ScMgZn [P-62m, #189] by DFT (r2SCAN) => unscreened intraband plasma energy 3.33 eV, minimum unscreened plasma energy over polarizations 2.44 eV, lowest plasmon frequency 4.21 eV, optical transparency window width ΔE above the plasmon 0.00 eV, −Re(ε)/Im(ε) at a wavelength of 633 nm 0.68, total solar absorptance of an opaque surface 36 %